Computed values

Calculations on the Br_Cl defect in ordered MgBr0.5Cl1.5 (R-3m, no. 166) with r2SCAN+rVV10 with HSE06 band edges yield a (+/0) donor level above the valence band of 0.80 eV and a (+/0) donor level below the conduction band of 5.72 eV. With r2SCAN+rVV10, we obtain for PbAgBaNaSe4 (I-4, no. 82) an electron band mass of 0.33 m₀. With r2SCAN+rVV10 with HSE06 band edges, we obtain for a PtTeS/MoSeS van der Waals heterostructure (remark: this method failed a lab check: barrier for holes) a barrier height for holes going from the bottom layer to the top layer of 0.129 eV. Calculations on In2AsSe (P4/mmm) with GGA-PBEsol yield a magnetic moment per atom of 0.00 μ_B/atom.